Compound, Space group, Functional, Result
Zr2Ta4C3As3, C2/c, DFT-r2SCAN, average QTAIM charge of Zr 1.75 e; average QTAIM charge of Ta 1.61 e; average QTAIM charge of C -2.04 e; average QTAIM charge of As -1.27 e
ThRuAl, "Pnma, No. 62", DFT-r2SCAN, average QTAIM charge of Th 1.40 e; average QTAIM charge of Ru -2.40 e; average QTAIM charge of Al 1.00 e
PdVS2, "R-3m, No. 166", DFT-r2SCAN, average QTAIM charge of Pd 0.16 e; average QTAIM charge of V 1.48 e; average QTAIM charge of S -0.82 e
Y3MoC3, "Cmcm, No. 63", DFT-r2SCAN, average QTAIM charge of Y 1.77 e; average QTAIM charge of Mo 0.55 e; average QTAIM charge of C -1.95 e